Computed values

Calculations on Sc₂MgCu₂ (space group P4/mbm) with DFT (r2SCAN) yield a CIELAB lightness L* of 80, a CIELAB red-green coordinate a* of 0.00, a b* coordinate in CIELAB colour space of 5 and a colour coordinate C* (CIELAB) of 5.

With hybrid DFT (HSE06), we obtain for A-type samarium sesquioxide (remark: 4f levels left out) a calculated VBM–CBM gap of 5.4 eV. As measured, Sm2O3 (phase not stated) has a band gap of 5.0 eV.